DFT results

When hexagonal AlTi2N in P63/mmc is calculated with DFT (PBE), the cell volume is 105.8 Å³ and the number of atoms in the cell is 8. We ran optB86b-vdW on monoclinic Bi7O5F11 in C2 and found that its cell volume is 687.7 Å³, its number of formula units Z is 2 and its volume per atom is 14.95 Å³. When CeRuFe in Imma is calculated with DFT (PBEsol), the cell volume is 193.2 Å³ and the number of atoms in the cell is 12. When B2 thallium chloride is calculated with HSE06+D3, the cell volume (Z = 1) is 54.60 Å³. When rhombohedral ZrGe2N4 in R3m is calculated with DFT (PBE), the cell volume (hexagonal axes, 42 atoms) is 488.6 Å³. We ran optB86b-vdW on monoclinic PtNb2Te6 in C2/m and found that its cell volume is 472.9 Å³, its number of formula units Z is 2 and its volume per atom is 26.27 Å³. We ran SevenNet-0 (machine-learned potential) on hexagonal PdNdCd in P-62m and found that its cell volume is 211.9 Å³ and its number of atoms in the cell is 9. We ran r2SCAN+rVV10 on Sr4Bi2O in I4mm and found that its cell volume is 438.1 Å³ and its number of formula units Z is 2.